According to r2SCAN+rVV10, La2CuGaSe5 [No. 36] has a ⟨V_Bader⟩(La) of 21.4 Å^3, a ⟨V_Bader⟩(Cu) of 14.9 Å^3, a ⟨V_Bader⟩(Ga) of 14.0 Å^3 and a ⟨V_Bader⟩(Se) of 29.5 Å^3.
At the r2SCAN level, Ca2Pd3AgSn4 [P-4m2] shows a ⟨V_Bader⟩(Ca) of 15.4 Å^3, a ⟨V_Bader⟩(Pd) of 24.7 Å^3, a ⟨V_Bader⟩(Ag) of 22.5 Å^3 and a ⟨V_Bader⟩(Sn) of 24.9 Å^3.
According to r2SCAN+rVV10, Rb2GeBr2F4 [I4/mmm] has a ⟨V_Bader⟩(Rb) of 27.1 Å^3, a ⟨V_Bader⟩(Ge) of 6.8 Å^3, a ⟨V_Bader⟩(Br) of 41.6 Å^3 and a ⟨V_Bader⟩(F) of 16.6 Å^3.
According to r2SCAN, Ti3Pt2In3 [P-62m] has a ⟨V_Bader⟩(Ti) of 11.0 Å^3, a ⟨V_Bader⟩(Pt) of 23.3 Å^3 and a ⟨V_Bader⟩(In) of 21.8 Å^3.
At the r2SCAN+rVV10 level, Y6CrTe2 [No. 189] shows a ⟨V_Bader⟩(Y) of 21.7 Å^3, a ⟨V_Bader⟩(Cr) of 38.4 Å^3 and a ⟨V_Bader⟩(Te) of 40.7 Å^3.
According to r2SCAN, RhPd3Si4 [No. 6] has a ⟨V_Bader⟩(Rh) of 17.0 Å^3, a ⟨V_Bader⟩(Pd) of 16.8 Å^3 and a ⟨V_Bader⟩(Si) of 12.1 Å^3.
At the r2SCAN+U level, Mn3SnO6 [No. 7] shows a ⟨V_Bader⟩(Mn) of 8.9 Å^3, a ⟨V_Bader⟩(Sn) of 9.8 Å^3 and a ⟨V_Bader⟩(O) of 12.1 Å^3.
At the r2SCAN level, TaV2Rh [No. 131] shows a ⟨V_Bader⟩(Ta) of 15.0 Å^3, a ⟨V_Bader⟩(V) of 11.6 Å^3 and a ⟨V_Bader⟩(Rh) of 20.8 Å^3.
According to r2SCAN+rVV10, C10H18F6N4Si [No. 14] has a ⟨V_Bader⟩(N) of 10.9 Å^3, a ⟨V_Bader⟩(H) of 5.4 Å^3, a ⟨V_Bader⟩(Si) of 2.3 Å^3, a ⟨V_Bader⟩(C) of 9.8 Å^3 and a ⟨V_Bader⟩(F) of 14.3 Å^3.
At the r2SCAN+rVV10 level, TlIn4Br5 [No. 71] shows a ⟨V_Bader⟩(Tl) of 32.6 Å^3, a ⟨V_Bader⟩(In) of 31.5 Å^3 and a ⟨V_Bader⟩(Br) of 38.9 Å^3.
According to r2SCAN+rVV10, AgMo6Te6 [No. 12] has a ⟨V_Bader⟩(Ag) of 20.1 Å^3, a ⟨V_Bader⟩(Mo) of 15.2 Å^3 and a ⟨V_Bader⟩(Te) of 35.8 Å^3.
According to r2SCAN, SrPd2CuGa4 [No. 166] has a ⟨V_Bader⟩(Sr) of 20.5 Å^3, a ⟨V_Bader⟩(Pd) of 21.0 Å^3, a ⟨V_Bader⟩(Cu) of 12.5 Å^3 and a ⟨V_Bader⟩(Ga) of 17.8 Å^3.
At the r2SCAN+rVV10 level, Cs6CdO4 [No. 186] shows a ⟨V_Bader⟩(Cs) of 32.1 Å^3, a ⟨V_Bader⟩(Cd) of 16.9 Å^3 and a ⟨V_Bader⟩(O) of 17.8 Å^3.
At the r2SCAN level, ordered Zr1.5Ti0.5Pd [No. 99] shows a ⟨V_Bader⟩(Zr) of 17.8 Å^3, a ⟨V_Bader⟩(Ti) of 13.2 Å^3 and a ⟨V_Bader⟩(Pd) of 23.0 Å^3.
At the r2SCAN level, HfIrPdGa [No. 119] shows a ⟨V_Bader⟩(Hf) of 12.1 Å^3, a ⟨V_Bader⟩(Ir) of 20.9 Å^3, a ⟨V_Bader⟩(Pd) of 16.9 Å^3 and a ⟨V_Bader⟩(Ga) of 13.0 Å^3.
According to r2SCAN+rVV10, C10H18Cu3N4O16P4 [No. 2] has a ⟨V_Bader⟩(N) of 12.1 Å^3, a ⟨V_Bader⟩(H) of 3.5 Å^3, a ⟨V_Bader⟩(Cu) of 11.1 Å^3, a ⟨V_Bader⟩(C) of 8.9 Å^3, a ⟨V_Bader⟩(P) of 3.4 Å^3 and a ⟨V_Bader⟩(O) of 15.2 Å^3.